1. W3MoTe2Se6 [P-6m2], at 600 K: r2SCAN+rVV10 median velocity of phonons carrying heat along the best-conducting direction 2.1 km s⁻¹, median relaxation time of heat-carrying phonons along the highest-κ direction 21 ps
2. fibrous red phosphorus, at 600 K: r2SCAN+rVV10 median group velocity vg of the heat carriers in the most thermally resistive direction 1.1 km s⁻¹, median lifetime of heat-carrying phonons along the direction of lowest thermal conductivity 11 ps
3. SiAsS [P-1], at 600 K: r2SCAN+rVV10 median group velocity vg of the heat carriers in the most thermally resistive direction 1.2 km s⁻¹, median lifetime of heat-carrying phonons along the direction of lowest thermal conductivity 9.5 ps
4. YBiOS2 [P4/nmm], at 600 K: r2SCAN+rVV10 median velocity of phonons carrying heat along the best-conducting direction 2.3 km s⁻¹, median relaxation time of heat-carrying phonons along the highest-κ direction 1.5 ps